DFT results

According to GGA-PBEsol, L12 CrPt3 (Pm-3m, no. 221) has a volume of the conventional unit cell (4 atoms) of 57.53 Å³.

At the r²SCAN+rVV10 level, orthorhombic yttrium nickelate shows a volume of the conventional unit cell of 208.1 Å³ and a number of formula units Z of 4.

At the HISS level, HfTa2V3C6 (P4/mmm, no. 123) shows a volume of the conventional unit cell (12 atoms) of 121.1 Å³.

According to r²SCAN, Hg2NCl (P63/mmc, no. 194) has a volume of the conventional unit cell of 424.4 Å³ and a number of atoms in the cell of 16.

According to MACE-MPA-0 (machine-learned potential), Pd4SeO3 (I-42m) has a volume of the conventional unit cell of 238.5 Å³, a number of formula units Z of 2 and a volume per atom of 14.91 Å³.

At the HSE level, TaMnCo2 (Fm-3m, no. 225) shows a volume of the conventional unit cell of 216.9 Å³ and a number of formula units Z of 4.

According to r²SCAN+rVV10, cubic perovskite potassium magnesium chloride has a volume of the conventional unit cell (Z = 1) of 120.3 Å³.

According to PET-MAD-S 1.6 (machine-learned potential), Mo8Pd (I4/mmm, no. 139) has a volume of the conventional unit cell (Z = 2) of 284.1 Å³.

According to GGA-PBE, TaTiCN (P3m1) has a volume of the conventional unit cell of 43.79 Å³ and a number of formula units Z of 1.

According to PBEsol+U, BaSrHfTiO6 (F-43m, no. 216) has a volume of the conventional unit cell of 527.4 Å³ and a number of atoms in the cell of 40.

According to MACE-MPA-0 (machine-learned potential), RbNaSe (Cmcm, no. 63) has a volume of the conventional unit cell of 424.7 Å³ and a number of formula units Z of 4.

At the r²SCAN+D4 level, Nb3Te2Br4 (C2/m, no. 12) shows a volume of the conventional unit cell of 953.6 Å³, a number of atoms in the cell of 36 and a volume per atom of 26.49 Å³.

At the GGA-PBE level, CsCu4Se3 (P4/mmm, no. 123) shows a volume of the conventional unit cell (Z = 1) of 173.8 Å³ and a volume per atom of 21.73 Å³.

According to HISS+SOC, Mg2Ge2P3Sb (C2, no. 5) has a volume of the conventional unit cell of 379.2 Å³, a number of atoms in the cell of 16 and a volume per atom of 23.70 Å³.

At the SevenNet-0 (machine-learned potential) level, Nb3Ag (Cmmm, no. 65) shows a volume of the conventional unit cell (8 atoms) of 146.1 Å³.

At the r²SCAN+SOC level, MoWAl4 (Cmmm, no. 65) shows a volume of the conventional unit cell (12 atoms) of 182.2 Å³.